DFT results

According to SevenNet-0 (machine-learned potential), V2WRu (Fm-3m, cubic) (under 3 GPa) (remark: without LO-TO splitting) has a highest zone-center phonon frequency of 174 cm-1. At the DFT (r2SCAN) level, LiTaO2 (P63/mmc, hexagonal) (remark: without LO-TO splitting) shows a highest zone-center phonon frequency of 694 cm-1. At the r²SCAN+U level, double perovskite La2NiPtO6 (remark: without LO-TO splitting) shows a highest zone-center phonon frequency of 635 cm-1. At the DFT-PBEsol level, MgZrRhIn (F-43m, cubic) (remark: without LO-TO splitting) shows a highest zone-center phonon frequency of 297 cm-1. At the SOGGA level, K2CdCl2Br2 (I4/mmm) (remark: without LO-TO splitting) shows a highest zone-center phonon frequency of 259 cm-1. At the PET-OMat-S (machine-learned potential) level, NiSnGe (F-43m, cubic) (remark: without LO-TO splitting) shows a highest zone-center phonon frequency of 175 cm-1. According to PET-OMat-S (machine-learned potential), CsRb3Tl2In2Te4 (Pm, monoclinic) (remark: without LO-TO splitting) has a highest zone-center phonon frequency of 117 cm-1. According to DFT (r2SCAN), BaVBiO6 (P312, trigonal) (remark: without LO-TO splitting) has a highest zone-center phonon frequency of 671 cm-1. At the DFT (r2SCAN) level, BaMgF4 (Cmcm) (remark: has imaginary modes; without LO-TO splitting) shows a highest zone-center phonon frequency of 560 cm-1. According to DFT (r2SCAN), CaZnSn (P63mc, hexagonal) (remark: without LO-TO splitting) has a highest zone-center phonon frequency of 224 cm-1. At the DFT (r2SCAN) level, Cu2ZrTeSe2 (C2/m, monoclinic) (remark: without LO-TO splitting) shows a highest zone-center phonon frequency of 273 cm-1. According to DFT (r2SCAN), gallium orthotantalate (Cmmm, orthorhombic) (remark: without LO-TO splitting) has a highest zone-center phonon frequency of 841 cm-1.